Calculated properties

formula & symmetry & method & result \\
\hline
ordered CuBr$_{0.5}$Cl$_{0.5}$ & P$\bar{4}$m2 & GFN1-xTB (tight binding) & unit-cell volume (4 atoms) 90.31 Å³ \\
TiMoGe4 & F222 & PBEsol & unit-cell volume 364.5 Å³; number of formula units Z 4 \\
RbHg2 & I41/amd & r²SCAN & unit-cell volume 447.2 Å³; number of atoms in the cell 12; volume per atom 37.27 Å³ \\
TaNaB$_{2}$O$_{6}$ & P2$_{1}$ & HSE06 & unit-cell volume 269.0 Å³; number of atoms in the cell 20 \\
cotunnite-type tantalum oxynitride & - & r²SCAN & unit-cell volume 113.4 Å³; number of atoms in the cell 12 \\
Zn$_{4}$CaO$_{5}$ & Cmc2$_{1}$ & r²SCAN+rVV10 & unit-cell volume 505.2 Å³; number of formula units Z 4 \\
AuAgIn6 & R-3m & PET-OMAD-S (machine-learned potential) & unit-cell volume (hexagonal axes) 551.7 Å³; number of formula units Z 3 \\
Al$_{3}$PtMoTi & Amm2 & r²SCAN & unit-cell volume 180.4 Å³; number of formula units Z 2 \\
YSeF & Pnma & HISS & unit-cell volume 263.4 Å³; number of atoms in the cell 12 \\
Na2LiF3 & P-3m1 & PET-MAD-S 1.6+D3(BJ) (machine-learned potential) & unit-cell volume (6 atoms) 63.27 Å³ \\
Mg2AlSi2 & Immm & r²SCAN+SOC & unit-cell volume (Z = 2) 179.5 Å³ \\
NbSeBr3 & P2/c & r²SCAN+rVV10 & unit-cell volume 566.0 Å³; number of formula units Z 4 \\
zinc-blende boron phosphide & - & PBEsol & unit-cell volume (8 atoms) 92.38 Å³ \\
Nb$_{2}$BiLiS$_{4}$ & R$\bar{3}$m & r²SCAN+rVV10 & unit-cell volume (hexagonal axes, Z = 3) 446.4 Å³; volume per atom 18.60 Å³ \\
Ga$_{2}$Sc$_{2}$YN$_{5}$ & R3m & MACE-MPA-0 (machine-learned potential) & unit-cell volume (hexagonal axes) 339.9 Å³; number of formula units Z 3 \\
InPd$_{2}$La$_{2}$ & P4/mbm & r²SCAN & unit-cell volume (10 atoms) 248.7 Å³ \\